First-principles data

MACE-MPA-0 (machine-learned potential) run on ordered Mg1.5Zn0.5SiO4 (Cm), under uniaxial strain of +2% in the [001] direction finished: energy relative to the unstrained cell = 3.039 meV/atom, uniaxial stress, positive in tension = 5.301 GPa
rVV10+U+SOC run on SnCeO4 (P4/mmm), (001)-plane biaxial strain: -4.5% finished: energy relative to the unstrained cell = 70.54 meV/atom, mean in-plane stress, positive in tension = -20.90 GPa
DFT (LDA) run on cubic perovskite TaKO3, under uniaxial strain of +2% in the [111] direction finished: energy relative to the unstrained cell = 3.784 meV/atom, uniaxial stress, positive in tension = 5.166 GPa
PET-OMat-S (machine-learned potential) run on InYBi2O6 (Pc), (001)-plane biaxial strain: -1.2% finished: energy relative to the unstrained cell = 2.376 meV/atom, mean in-plane stress, positive in tension = -2.074 GPa